crystal & space group & system & functional & result \\
\hline
MoTeS & R3m & for T = 600 K & r2SCAN+rVV10 & lattice contribution to the thermal conductivity 14 W/(m·K); lattice thermal conductivity κ$_{pure}$ of isotopically pure material 15 W/(m·K); lattice contribution to the thermal conductivity with 100 nm grains 8.8 W/(m·K); lattice thermal diffusivity (D$_{lat}$) 7.6 mm²/s; C$_{V}$ 1.88 MJ/(m³ K); mode-heat-capacity-weighted average anharmonic linewidth as a percentage of frequency 0.69 \\
YTiSbO$_{6}$ & P312 & for T = 600 K & r²SCAN & κ$_{L}$ along a 4.6 W/(m·K); phonon thermal conductivity along b 4.6 W/(m·K); LTC along the c-axis 3.6 W/(m·K) \\
CdSnSb$_{2}$ & I$\bar{4}$2d & for T = 300 K & r2SCAN+rVV10 & κ$_{L}$ along a 5.2 W/(m·K); phonon thermal conductivity along b 5.2 W/(m·K); LTC along the c-axis 5.4 W/(m·K) \\
Ba2OsH6 & Fm-3m & at 300 K & r²SCAN & lattice contribution to the thermal conductivity 9.1 W/(m·K); lattice thermal conductivity κ$_{pure}$ of isotopically pure material 9.2 W/(m·K); lattice contribution to the thermal conductivity with 100 nm grains 5.6 W/(m·K); lattice thermal diffusivity (D$_{lat}$) 6.2 mm²/s; C$_{V}$ 1.47 MJ/(m³ K); mode-heat-capacity-weighted average anharmonic linewidth as a percentage of frequency 4.8 \\